Computed values

PET-OMat-S (machine-learned potential) run on CoF6In in R-3, No. 148 finished: unit cell volume (hexagonal axes, 24 atoms) = 329.6 Å³
r²SCAN+rVV10 run on manganese tetrafluoride in Fdd2, No. 43 finished: unit cell volume (40 atoms) = 493.2 Å³
r2SCAN run on CuN2NiSr2 in Pmmm, No. 47 finished: unit cell volume = 101.6 Å³, number of formula units Z = 1
r2SCAN run on CdIn4La in P4/mmm, No. 123 finished: unit cell volume = 160.1 Å³, number of formula units Z = 1
PET-OMAD-S (machine-learned potential) run on As2SiZr6 in P-62m, No. 189 finished: unit cell volume = 173.5 Å³, number of atoms in the cell = 9
PBEsol run on NaHgF2 in R-3m finished: unit cell volume (hexagonal axes, 12 atoms) = 192.4 Å³
r2SCAN run on O9Sb2Zn4 in P-3c1, No. 165 finished: unit cell volume = 328.5 Å³, number of formula units Z = 2
PET-OMat-S (machine-learned potential) run on As2Ga3In3N4 in Cm, No. 8 finished: unit cell volume = 420.2 Å³, number of atoms in the cell = 24
r2SCAN run on Ga4NP3 in P3m1, No. 156 finished: unit cell volume = 143.7 Å³, number of atoms in the cell = 8
PET-OMat-S (machine-learned potential) run on Ni2Sc2Zn in Immm, No. 71 finished: unit cell volume (10 atoms) = 160.0 Å³
PET-MAD-S 1.6 (machine-learned potential) run on F8GaK4Li in C2/m, No. 12 finished: unit cell volume (Z = 2) = 416.9 Å³
PBE run on Cs2F12Ni3Zr in R-3m, No. 166 finished: unit cell volume (hexagonal axes) = 919.1 Å³, number of atoms in the cell = 54
r²SCAN-L run on carlinite (thallium(I) sulfide) finished: unit cell volume (hexagonal axes) = 2557 Å³, number of atoms in the cell = 81
PBE run on In2PSb in P-4m2, No. 115 finished: unit cell volume = 124.9 Å³, number of formula units Z = 1
r2SCAN run on As2Cu2Th in P-3m1, No. 164 finished: unit cell volume = 99.00 Å³, number of formula units Z = 1
PBEsol run on chalcopyrite CdGeP2 in I-42d finished: unit cell volume = 354.6 Å³, number of atoms in the cell = 16